{"compound": "KCu2VS4", "space_group": "Ama2", "method": "r2SCAN+rVV10", "net moment [μB/formula unit]": 0.00}
{"compound": "CaGe(PO4)2", "space_group": "C2/c", "method": "r²SCAN", "net moment [μB/formula unit]": 0.00}
{"compound": "Ba2SrTeO6", "space_group": "C2/m", "method": "r²SCAN", "magnetic moment per formula unit [μB]": 0.00}
{"compound": "LaHfTaO6", "space_group": "Cm", "method": "GGA-PBE", "total magnetic moment per formula unit [μB]": 0.00}
{"compound": "CsDyZnSe3", "space_group": "Cmcm", "method": "r2SCAN+rVV10", "remark": "4f moments left out", "total spin moment per formula unit [μB]": 0.00}
{"compound": "MoIrB", "space_group": "P-62m", "method": "GGA-PBE", "total spin moment [μB/formula unit]": 0.00}
{"compound": "scandium(III) chromate", "space_group": "R-3", "method": "r²SCAN", "magnetic moment [μB/formula unit]": 0.00}
{"compound": "Fe4Co3Pt", "space_group": "Cmmm", "method": "LAK", "remark": "another spin order may be lower", "net moment per formula unit [μB]": 18.53}
{"compound": "KNa2NbO4", "space_group": "I-42m", "method": "r²SCAN", "total spin moment [μB/formula unit]": 0.00}
{"compound": "LiMg2Mn2CrO8", "space_group": "Cm", "method": "r2SCAN+U", "remark": "the magnetic order is undecided", "magnetic moment [μB per formula unit]": 9.00}
{"compound": "Ta4Pd3Te16", "space_group": "C2/m", "method": "r2SCAN+rVV10", "total spin moment [μB/formula unit]": 0.00}
{"compound": "MgTa2C3", "space_group": "Immm", "method": "r²SCAN", "magnetic moment [μB per formula unit]": 0.00}
{"compound": "NbPd6Cd", "space_group": "P4/mmm", "method": "r²SCAN", "net magnetic moment [μB/formula unit]": 0.00}
{"compound": "CaLaCo4P4", "space_group": "P4/mmm", "method": "r²SCAN", "net magnetic moment [μB per formula unit]": 2.96}
{"compound": "AgHg2AlO4", "space_group": "P-421c", "method": "r2SCAN+rVV10", "net moment [μB/formula unit]": 0.00}
{"compound": "CaOsF6", "space_group": "R-3", "method": "r²SCAN", "net moment [μB/formula unit]": 0.00}
{"compound": "CrFe15P64", "space_group": "C2", "method": "r²SCAN", "remark": "the magnetic order is undecided", "magnetic moment per formula unit [μB]": 2.00}
{"compound": "TbCuIn", "space_group": "P-62m", "method": "GGA-PBEsol", "remark": "another spin order may be lower", "net magnetic moment [μB per formula unit]": 6.09}
{"compound": "LiBe4P3", "space_group": "R-3m", "method": "r²SCAN", "net magnetisation [μB per formula unit]": 0.00}
{"compound": "K2NiP2", "space_group": "Cmcm", "method": "r2SCAN+rVV10", "magnetic moment [μB per formula unit]": 0.00}
{"compound": "CoTiRhSe4", "space_group": "Cm", "method": "GGA-PBEsol", "remark": "other calculations of this phase find no net moment", "total magnetic moment per formula unit [μB]": 0.54}
{"compound": "Th2C", "space_group": "Fd-3m", "method": "r²SCAN", "magnetic moment per formula unit [μB]": 0.56}
{"compound": "CrFe2I6", "space_group": "C2/m", "method": "HSE", "remark": "another spin order may be lower", "net magnetisation [μB per formula unit]": 12.00}
{"compound": "UPtSn", "space_group": "P-62m", "method": "r²SCAN", "remark": "other calculations of this phase find no net moment", "magnetic moment [μB per formula unit]": 3.05}